| Crystal | Space group | Method | Effective mass of electrons [m_e] |
|---|---|---|---|
| Rb3AcBi2S6 | No. 12 | r2SCAN+rVV10 | 0.92 |